At the derived from diffusion Monte Carlo on cohesion (with LDA's fixed nodes) and from the RPA on formation and cohesion (on r2SCAN's orbitals) level, SrCa2P2 (P-3m1) shows a RPA underestimation of the cohesive energy of 0.19 eV atom⁻¹.